{"formula": "BaFeN₂", "sg": "C2/c", "xc": "r²SCAN", "cohesive energy [eV/atom]": 4.61, "states at Fermi level [per eV per atom]": 0.24, "unenhanced Sommerfeld coefficient [mJ/(mol K²)]": 2.28, "density [g/cm³]": 5.62}
{"formula": "HfZrMn4", "sg": "F-43m", "case": "-1% uniaxial strain along [110]", "xc": "PBEsol+DMFT", "electronic heat capacity coefficient γ [mJ/(mol K²)]": 51.948}
{"formula": "GaZr₆N₄", "sg": "Cmcm", "xc": "r²SCAN", "energy above hull [meV/atom]": 46, "cohesive energy [eV/atom]": 6.66, "states at Fermi level [per eV per atom]": 0.43, "unenhanced Sommerfeld coefficient [mJ/(mol K²)]": 11.2, "density [g/cm³]": 7.10}
{"formula": "Ba₃Se₄I₂", "sg": "C2/c", "xc": "r2SCAN+rVV10", "vibrational entropy (50 K) [J/(mol K)]": 91.8, "vibrational entropy (100 K) [J/(mol K)]": 202.5, "vibrational entropy (200 K) [J/(mol K)]": 342.9, "vibrational entropy (298 K) [J/(mol K)]": 429.3, "vibrational entropy (600 K) [J/(mol K)]": 584.1, "vibrational entropy (1000 K) [J/(mol K)]": 698.4}
{"formula": "Li₂CeMgSe₄", "sg": "P2/m", "xc": "r²SCAN", "vibrational entropy (50 K) [J/(mol K)]": 33.6, "vibrational entropy (100 K) [J/(mol K)]": 105.6, "vibrational entropy (200 K) [J/(mol K)]": 217.6, "vibrational entropy (298 K) [J/(mol K)]": 292.0, "vibrational entropy (600 K) [J/(mol K)]": 428.0, "vibrational entropy (1000 K) [J/(mol K)]": 528.8}
{"formula": "ScHfTi₂P₂", "sg": "I4mm", "xc": "PBEsol+DMFT", "electronic heat capacity coefficient γ [mJ/(mol K²)]": 11.526}
{"formula": "Mn₂Ni₉Te", "sg": "P4/mmm", "xc": "r²SCAN", "energy above hull [meV/atom]": 61, "cohesive energy [eV/atom]": 4.33, "states at Fermi level [per eV per atom]": 0.46, "unenhanced Sommerfeld coefficient [mJ/(mol K²)]": 13.0, "density [g/cm³]": 9.00, "formation energy with spin-orbit coupling [eV/atom]": -0.105}
{"formula": "ZrNi₆Ge₆", "sg": "P6/mmm", "xc": "PBEsol+DMFT", "electronic heat capacity coefficient γ [mJ/(mol K²)]": 24.70}
{"formula": "AgIn₂ with 8 of 16 In atoms replaced by Pb", "xc": "r²SCAN", "volume change on forming from the elements [%]": -2.28, "heat of formation [eV/atom]": -0.001028, "energy above competing phases [eV/atom]": 0.032}
{"formula": "RhPtO₂", "sg": "R3̄m", "xc": "PBEsol+DMFT", "remark": "doubtful: the k-mesh, or the interpolation on it, may be too coarse", "electronic heat capacity coefficient γ [mJ/(mol K²)]": 1.116}
{"formula": "Y₃Ir₂PdAl₃", "sg": "P6̄2m", "xc": "r²SCAN", "energy above hull [meV/atom]": 48, "cohesive energy [eV/atom]": 5.54, "states at Fermi level [per eV per atom]": 0.52, "unenhanced Sommerfeld coefficient [mJ/(mol K²)]": 11.16, "density [g/cm³]": 8.03, "formation energy with spin-orbit coupling [eV/atom]": -0.924}
{"formula": "LaCoNiSi2", "sg": "I-4m2", "xc": "r²SCAN", "energy above hull [meV/atom]": 0.0, "cohesive energy [eV/atom]": 5.26, "states at Fermi level [per eV per atom]": 0.45, "unenhanced Sommerfeld coefficient [mJ/(mol K²)]": 5.30, "density [g/cm³]": 6.37}
{"formula": "BaRhO₃", "sg": "P6₃/mmc", "xc": "PBEsol+DMFT", "electronic heat capacity coefficient γ [mJ/(mol K²)]": 9.805}
{"formula": "Ba2SrAu2", "sg": "P4/mbm", "xc": "r²SCAN", "energy above hull [meV/atom]": 16, "cohesive energy [eV/atom]": 3.20, "states at Fermi level [per eV per atom]": 0.71, "unenhanced Sommerfeld coefficient [mJ/(mol K²)]": 8.30, "density [g/cm³]": 6.98, "formation energy with spin-orbit coupling [eV/atom]": -0.653}
{"formula": "PtCoO₂ delafossite", "xc": "PBEsol", "entropy at 298.15 K [J/(mol K)]": 67.72}
{"formula": "AgPbSn₂Br₈", "sg": "P2/m", "xc": "r2SCAN+rVV10", "energy above hull [meV/atom]": 76, "cohesive energy [eV/atom]": 2.82, "states at Fermi level [per eV per atom]": 0.26, "unenhanced Sommerfeld coefficient [mJ/(mol K²)]": 7.3, "density [g/cm³]": 5.03, "formation energy with spin-orbit coupling [eV/atom]": -0.705}